First-principles data

CoBr2 (P-3m1); optB86b-vdW (remark: in its own antiferromagnetic order); total magnetic moment: 0.00 μB/formula unit
cubic perovskite lanthanum orthoferrite; PBEsol+U (remark: another spin order may be lower); total magnetic moment: 5.00 μB/formula unit
Pb4ZnBeSi4O14 (P-4); r2SCAN; total magnetic moment: 0.00 μB/formula unit
CaNi3O6 (C2/m); r2SCAN; total magnetic moment: 0.00 μB/formula unit
samarium sesquisulfide (Sm2S3) (Pnma); LDA (remark: other calculations of this phase find no net moment); total magnetic moment: 10.00 μB/formula unit
AlCl6LiNa2 (P2_1/c); r2SCAN; total magnetic moment: 0.00 μB/formula unit
IrS3Sc (Pnma); r2SCAN+rVV10; total magnetic moment: 0.00 μB/formula unit
LaNiO3 (R-3c); MS0; total magnetic moment: 1.0 μB/formula unit